Computed values

| compound | space group | system | method | result |
|---|---|---|---|---|
| monoclinic Ba2Cu2ZrSe5 | C2/m, no. 12 | - | r2SCAN+rVV10 | elastic constant (C46) 5.1 GPa |
| Ca2ScTaO6 | P21/c | - | DFT-r2SCAN | percent change of axes for 1 percent of volume (a) 0.35; percent change of axes for 1 percent of volume (b) 0.30; percent change of axes for 1 percent of volume (c) 0.35 |
| monoclinic GeTa2Te4 | P21/c, no. 14 | - | r2SCAN+rVV10 | states at the Fermi level 0.029 per eV per atom |
| monoclinic ZrSe3 | P21/m, no. 11 | - | vdW-DF-cx | density 5.85 g/cm³; energy above competing phases -62 meV/atom |
| Ba3CaCuSi6O17 | Ama2 | - | r2SCAN+U | computed least direct gap 3.24 eV |
| tetragonal Ir2VAl | P4/mmm, no. 123 | - | DFT-r2SCAN | states at the Fermi level per eV per atom of its element (Ir 5d) 0.26; states at the Fermi level per eV per atom of its element (V 3d) 0.78; states at the Fermi level per eV per atom of its element (Al 3p) 0.084 |
| tetragonal MgZn2WN4 | I-42m, no. 121 | (100) facet, 4.7 Å thick film | HISS | computed smallest direct gap 1.591 eV |
| monoclinic Mn2Pd3O8 | C2/m, no. 12 | - | r2SCAN+U | rms displacement along one axis at 298 K (Mn) 0.085 Å; rms displacement along one axis at 298 K (Pd) 0.066 Å; rms displacement along one axis at 298 K (O) 0.084 Å |